First-principles data

Formula & Space group & Theory & Unit cell volume (Z = 4) [Å³] \\
\hline
VAlMgO$_{4}$ & #74 & r2SCAN+U & 277.2 \\